DFT results

According to GGA-PBE, Pb2Si2CGe3 (space group Cmm2) has a volume of the unit cell (32 atoms) of 759.0 Å³.
At the r2SCAN+rVV10 level, ordered K0.5Li0.5F (space group Pbca, orthorhombic) shows a volume of the unit cell of 866.6 Å³, a number of atoms in the cell of 64 and a volume per atom of 13.54 Å³.
According to r²SCAN, CuPdO2 (space group Pmmm, orthorhombic) has a volume of the unit cell of 46.68 Å³ and a number of atoms in the cell of 4.
At the HSE03 level, MnCo7 (space group Fm-3m, cubic) shows a volume of the unit cell of 383.8 Å³ and a number of atoms in the cell of 32.
According to r2SCAN+rVV10, orthorhombic BeSiN2 (space group Pna21) has a volume of the unit cell (Z = 4) of 133.1 Å³ and a volume per atom of 8.320 Å³.
At the GGA-PBE level, cubic perovskite CaRbF3 shows a volume of the unit cell (Z = 1) of 91.92 Å³.
At the GGA-PBEsol level, KB6 (space group Pm-3m, cubic) shows a volume of the unit cell of 74.06 Å³ and a number of formula units Z of 1.
At the B3LYP level, SrMg2P2 (space group P-3m1, trigonal) shows a volume of the unit cell of 118.4 Å³ and a number of atoms in the cell of 5.
According to rev-vdW-DF2, AlGaS2Se (space group Cmc21) has a volume of the unit cell (Z = 4) of 415.5 Å³ and a volume per atom of 20.78 Å³.
At the rVV10 level, NbAsSe5 (space group P2_1/m, monoclinic) shows a volume of the unit cell (Z = 2) of 332.8 Å³.
According to GGA-PBEsol, TaVRu2 (space group P4/mmm, tetragonal) has a volume of the unit cell (Z = 1) of 57.25 Å³.
According to r²SCAN, TiMoSiC (space group P6_3mc, hexagonal) has a volume of the unit cell of 101.7 Å³, a number of atoms in the cell of 8 and a volume per atom of 12.71 Å³.
According to SevenNet-0 (machine-learned potential), Be3HgTe4 (space group P-43m, cubic) has a volume of the unit cell (Z = 1) of 204.4 Å³.
According to r²SCAN, InAl3N3As (space group P3m1) has a volume of the unit cell of 114.2 Å³ and a number of atoms in the cell of 8.
According to MACE-MPA-0 (machine-learned potential), Na2Li2OSe (space group R-3m, rhombohedral) has a volume of the unit cell (hexagonal axes, Z = 3) of 334.0 Å³.
According to MS-PBEl, TiTa3Si2C6 (space group P3m1, trigonal) has a volume of the unit cell (12 atoms) of 153.3 Å³.